Calculated properties

Within r2SCAN+rVV10, clinopyroxene zinc metasilicate (C2/c, no. 15) is found to have a M_tot per f.u. of 0.00 Bohr magnetons.

hexagonal ferric selenite (P63/m, no. 176) was studied in GGA-PBEsol (remark: in its own antiferromagnetic order), where its M_tot per f.u. equals 0.00 Bohr magnetons.

monoclinic Ba3CrSn2O9 (C2/m, no. 12) was studied in r2SCAN+U, where its M_tot per f.u. equals 0.00 Bohr magnetons.

Within r²SCAN, VSnSe4 (P2/m) (remark: another spin order may be lower) is found to have a M_tot per f.u. of 1.09 Bohr magnetons.

Within r²SCAN, monoclinic Sc2AlZr2N5 (C2/m, no. 12) is found to have a M_tot per f.u. of 0.00 Bohr magnetons.

monoclinic Ba5B29O4 (P21/c, no. 14) was studied in r²SCAN, where its M_tot per f.u. equals 0.00 Bohr magnetons.

monoclinic Ba2Mn3O5 (C2/m, no. 12) was studied in r²SCAN, where its M_tot per f.u. equals 0.00 Bohr magnetons.

Within r2SCAN+rVV10, monoclinic NaSnI3 (Cm, no. 8) is found to have a M_tot per f.u. of 0.00 Bohr magnetons.

TbAgTe2 (P-421m) was studied in r²SCAN (remark: 4f moments left out), where its M_tot per f.u. equals 0.00 Bohr magnetons.

Within r²SCAN, pyrochlore samarium dititanate (remark: 4f moments left out) is found to have a M_tot per f.u. of 0.00 Bohr magnetons.

hexagonal Mn3Ru3AsP2 (P-6, no. 174) was studied in WC (remark: another spin order may be lower), where its M_tot per f.u. equals 11.53 Bohr magnetons.

cubic Nd3BaN (Pm-3m, no. 221) was studied in GGA-PBEsol (remark: another spin order may be lower), where its M_tot per f.u. equals 11.61 Bohr magnetons.

berthierite (FeSb2S4) was studied in r²SCAN, where its M_tot per f.u. equals 0.00 Bohr magnetons.

Within HSE06+D3, tetragonal CuBS2 (I-42d, no. 122) is found to have a M_tot per f.u. of 0.00 Bohr magnetons.

Within r2SCAN+U, monoclinic LiNi4O8 (C2/m, no. 12) is found to have a M_tot per f.u. of 1.00 Bohr magnetons.

HgZn3Si12P3 (P-31m) was studied in r2SCAN+rVV10, where its M_tot per f.u. equals 0.00 Bohr magnetons.